DFT results

[r2SCAN] LaPd3Sc2 (P4/mmm): width of the photon-energy range with hyperbolic dispersion = 0.00 eV, mean ε2 over 800–2500 nm (interband only, no Drude term) = 28